Simulation summary

r2SCAN with HSE06 band edges run on lisiguangite (BiCuPtS3), antisite Pt on the Cu sublattice, growth conditions giving the lowest defect formation energy (remark: further charges may be stable) finished: formation energy with Fermi level at valence band top (charge -1) = 2.21 eV